r²SCAN+U gives MnV$_3$O$_7$ in Pnma a shear modulus G of 39 GPa and a Young modulus of 102 GPa.

DFT (r2SCAN) predicts that CoIrAl$_2$ in Fm-3m has a shear modulus G of 100 GPa, a Young modulus of 258 GPa, a ν of 0.29, a density of 10 g/cm3, a B of 203 GPa and a universal anisotropy index (5G_V/G$_R$ + K$_V$/K$_R$ − 6) of 0.81.

DFT (r2SCAN) predicts that Ni$_3$In$_7$ in Im-3m has a shear modulus G of 47.8 GPa, a Young modulus of 121 GPa, a ν of 0.27, a density of 8.39 g/cm3, a B of 87.8 GPa and a universal anisotropy index (5G_V/G$_R$ + K$_V$/K$_R$ − 6) of 0.17.

DFT (r2SCAN) gives LiTa$_{12}$O$_{12}$ in P4/mmm a shear modulus G of 171 GPa and a Young modulus of 426 GPa.

DFT (r2SCAN) predicts that Ta$_2$Pd$_3$Pt$_2$ in C2/m has a shear modulus G of 91.2 GPa, a Young modulus of 244 GPa, a ν of 0.34, a density of 16.4 g/cm3, a B of 249 GPa and a universal anisotropy index (5G_V/G$_R$ + K$_V$/K$_R$ − 6) of 0.79.

DFT (r2SCAN) predicts that Ti2VAl in Fm-3m has a shear modulus G of 62 GPa and a Young modulus of 159 GPa.

DFT (r2SCAN) predicts that Mn$_{17}$Si$_2$C$_4$ in P2$_1$/m has a shear modulus G of 84.7 GPa, a Young modulus of 204 GPa, a ν of 0.21, a density of 6.65 g/cm3, a B of 115 GPa and a universal anisotropy index (5G_V/G$_R$ + K$_V$/K$_R$ − 6) of 0.21.

r²SCAN+rVV10 gives CaMg$_2$BiP in P3m1 a shear modulus G of 33.2 GPa, a Young modulus of 81.4 GPa, a ν of 0.22, a density of 4.30 g/cm3, a B of 49.1 GPa and a universal anisotropy index (5G_V/G$_R$ + K$_V$/K$_R$ − 6) of 0.09.